[r²SCAN+rVV10] Ag5AlTe4 [P1]: unit cell volume (Z = 1) = 266.1 Å³, volume per atom = 26.61 Å³
[r²SCAN+SOC] β-brass (CuZn): unit cell volume = 24.90 Å³, number of formula units Z = 1, volume per atom = 12.45 Å³